First-principles data

trigonal scandium titanium ruthenium oxide ScTiRuO6 (P-31c, No. 163) by r²SCAN → volume per atom 11 Å³ per atom
monoclinic Ca2MnAl2Si3O13 (P2_1/m, No. 11) by r²SCAN+U → O 2p PDOS per atom integrated over occupied states 5.2, centroid of the occupied O 2p PDOS (E_VBM = 0) -3.80 eV
a-Zr-La-Hf-O-N (cation ratio Zr:La:Hf = 37:36:27, N/(N+O) = 0.3) by r²SCAN+rVV10 (remark: a learned potential made the glass) → amorphous limit of thermal conductivity (Cahill–Pohl) at 300 K 0.81 W m-1 K-1, high-temperature limit of the Cahill-Pohl minimum thermal conductivity 0.89 W m-1 K-1, longitudinal sound speed c_L 4.76 km/s, shear wave speed 2.46 km/s
orthorhombic magnesium niobium oxide MgNb2O6 (Pbcn, No. 60) by r²SCAN's bands fitted to HSE06's (with spin-orbit coupling) → band gap used in the calculation (HSE06 with spin-orbit coupling) 5.20 eV
monoclinic calcium gold antimonide Ca4AuSb3 (C2/c, No. 15) by r²SCAN+rVV10 → E_f -1.0 eV atom⁻¹
orthorhombic rubidium cobalt selenide Rb2CoSe2 (Ibam, No. 72) by r²SCAN+rVV10 → square root of the per-axis mean-square displacement (MSD) of Rb at 298 K 0.156 angstrom, square root of the per-axis mean-square displacement (MSD) of Co at 298 K 0.129 angstrom, square root of the per-axis mean-square displacement (MSD) of Se at 298 K 0.140 angstrom
orthorhombic ordered Zr0.5Ti0.5Si2 (Amm2, No. 38) by r²SCAN → interband contribution to ε_2 at 3 eV 21, interband contribution to ε_2 at 5 eV 16
alpha-Al2O3 (R-3c, No. 167), Cl_O-Mg_Al associate by HSE06 → defect magnetic moment μ in the q = +2 state 2 Bohr magnetons, defect magnetic moment μ in the q = 0 state 0 Bohr magnetons
hexagonal LaB4C4 (P-6m2, No. 187) by HSE06 → density of electronic states g(E) within roughly 0.4 eV on either side of the Fermi level 0.279 states/eV per atom
B1 AgCl by optB86b-vdW → E_f -0.5 eV atom⁻¹; vs experiment: formation enthalpy -30.36 kcal/mol (NaCl type, 298 K)
rhombohedral NaBa3SbO6 (R-3c, No. 167), V_Na^0 center, 44-atom cell by r²SCAN → net spin magnetisation per cell 1 Bohr magnetons, largest single-site spin moment (m_max) 0.080 Bohr magnetons
rhombohedral CaZr4(PO4)6 (R-3, No. 148) by r²SCAN → √⟨u_c²⟩ of Ca at 298 K 0.074 angstrom, rms thermal displacement of Ca atoms normal to the c axis at 298 K 0.134 angstrom, √⟨u_c²⟩ of Zr at 298 K 0.066 angstrom, rms thermal displacement of Zr atoms normal to the c axis at 298 K 0.070 angstrom, √⟨u_c²⟩ of P at 298 K 0.081 angstrom, rms thermal displacement of P atoms normal to the c axis at 298 K 0.072 angstrom
Th(111)/RbPrSe2(10-14) by r²SCAN+rVV10 with HSE06 band edges (remark: this method failed a lab check: a barrier's change between two metals on one substrate; 4f levels left out) → n-type SBH 0.295 eV, p-type SBH 2.22 eV
orthorhombic lanthanum iron silicide La2Fe5Si4 (Fmmm, No. 69) by r²SCAN → La magnetic moment -0.07 Bohr magnetons
orthorhombic La-Sc compound La5Sc (Cmmm, No. 65) by r²SCAN → bare plasma frequency ω_pl 3.02 eV, v_F,rms 3.32 ×10⁵ m/s, resistivity–mean free path product (ρλ) 19.0 ×10⁻¹⁶ Ω m², ħω_p,min 2.56 eV, highest plasma frequency ω_p in any direction 3.30 eV, ρλ product along the best axis 16.0 ×10⁻¹⁶ Ω m²
rhombohedral Sc-Pt-Ga compound Sc4Pt2Ga (R-3m, No. 166) by r²SCAN → Ga 4p PDOS per atom integrated over occupied states 2.7, mean energy of the filled gallium 4p states measured from the Fermi level -2.61 eV
Ba2Pd2Ag15 (R-3m) by r²SCAN → unscreened free-carrier plasma energy ħω_p 4.36 eV, smallest principal Drude plasma energy ħω_p 3.96 eV, −ε′/ε″ (633 nm) 1.2, solar absorptance of an opaque sample 29 %, visible light transmittance of a 10 nm film 42 %, width of the energy range where the principal components of Re ε differ in sign 0.00 eV
tetragonal Ba-Rh-Ga compound BaRhGa (P4/nmm, No. 129), on the lattice of SrRhGa by MACE-MPA-0 (machine-learned potential) → softest optical mode frequency at q = 0 (negative if unstable) 67.18 cm^-1
trigonal ordered Ga0.5Al0.5SiSe (P-3m1, No. 164), (01-11) slab by r²SCAN+D4 → surface energy 1.0 J/m^2
HfSiO4 (I41/amd), -1% biaxial strain in the (110) plane by HSE06 → softest optical mode frequency at q = 0 (negative if unstable) 143.9 cm^-1
triclinic rubidium neptunium chloride RbNp2Cl6 (P-1, No. 2) by r²SCAN+rVV10 shifted to the HSE06 gap → long-wavelength limit of the optical refractive index n_∞ 1.85, high-frequency dielectric constant ε_∞ 3.41, index of refraction n for 589 nm light 1.94, static electronic birefringence 0.188, birefringence at 589 nm 0.317, direct absorption edge (α = 1 μm⁻¹) 2.35 eV
Ni5Cu2Sb (I4/mmm) by r²SCAN → Sb 5p PDOS per atom integrated over occupied states 3.6, mean energy of the filled antimony 5p states measured from the Fermi level -5.42 eV
triclinic rubidium hafnium oxide Rb4HfO4 (P-1, No. 2) by r²SCAN → volume per atom 23 Å³ per atom
orthorhombic C4H6N4O2 (Cmcm, No. 63) by r²SCAN + spin-orbit coupling → E_g (r2SCAN+SOC) 5.38 eV
YMoN2 (Pnma) by r²SCAN → volume per atom 12 Å³ per atom
monoclinic Ge2P2S6 (P2_1/c, No. 14), at 300 K by r²SCAN → single-grain lattice thermal conductivity κ_l (a axis, 100 nm grain) 2.0 W m-1 K-1, intragranular κ_lat along the b axis (grain size 100 nm) 0.69 W m-1 K-1, intragrain lattice thermal conductivity along c for a grain size of 100 nm 1.2 W m-1 K-1
orthorhombic erbium ytterbium sulfide Er2YbS4 (Pnma, No. 62) by HSE06 (remark: 4f levels left out) → calculated min. direct gap 0.92 eV
PdPt4 (C2/m), at 4 GPa by LAK → density of electronic states g(E) within roughly 0.2 eV on either side of the Fermi level 1.737 states/eV per atom
rhombohedral Sc7BCl12 (R3, No. 146), (11-20) slab, outermost layer Cl, subsurface Cl and Cl, from the bulk band edges by r²SCAN → conduction band minimum below the vacuum level 3.9 eV
triclinic C6H4N3Cl (P-1, No. 2) by r²SCAN+rVV10 → modulus of elasticity in shear 9.1 GPa, modulus of elasticity in tension 22.9 GPa, Poisson coefficient 0.26, D_calc 1.78 g/cm3, bulk modulus 14.7 GPa, A_U 3.0
ordered chalcopyrite ZnSnP2 by r²SCAN → E_f -0.3 eV atom⁻¹; vs experiment: formation enthalpy -86.6 kJ/mol
MnScBr6 (C2/m) by HSE06 → magnitude of the largest Mn magnetic moment within atomic spheres 4.02 Bohr magnetons